Calculated properties

| Compound | Symmetry | Theory | Result |
|---|---|---|---|
| Mn3OF5 | C2/m, monoclinic | r²SCAN+U | electron m* at 8° relative to [10−1] 1.9 m_0; electron mass parallel to the b-axis 3.1 m_0; electron m* at 7° relative to [101] 3.8 m_0 |
| NpTl2NaCl6 | C2/m, monoclinic | r²SCAN+rVV10 | conduction-band effective mass at 5° from the a axis 6.2 m_0; electron mass parallel to the b-axis 11 m_0; electron mass 5° off the ab-plane normal 18 m_0 |
| Mg9Si5 | R32, rhombohedral | DFT-r2SCAN | effective mass of electrons in the (001) plane 0.44 m_0; m_e* along c 0.28 m_0 |
| β-NiC2O4 | - | r²SCAN+U | electron m* at 12° relative to the c axis 2.0 m_0; electron mass parallel to the b-axis 3.2 m_0; m_n* at 12° to the bc-plane normal 7.7 m_0 |
| Rb5H3Cl2 | C2/m, monoclinic | r²SCAN+rVV10 | conduction-band effective mass at 16° from the a axis 0.50 m_0; electron mass parallel to the b-axis 0.56 m_0; electron mass 16° off the ab-plane normal 2.6 m_0 |
| C7H6CuN5 | P2_1, monoclinic | r²SCAN+rVV10 | electron mass parallel to the b-axis 4.0 m_0; conduction-band effective mass at 6° from the a axis 25 m_0 |
| Ga3Rb | I-4m2, tetragonal | DFT-r2SCAN | effective mass of electrons in the (001) plane 0.57 m_0; m_e* along c 1.1 m_0 |
| Rb2Ge2S5 | C2/c, monoclinic | r²SCAN+rVV10 | conduction-band effective mass at 5° from the a axis 0.71 m_0; electron mass parallel to the b-axis 0.75 m_0; electron mass 5° off the ab-plane normal 1.8 m_0 |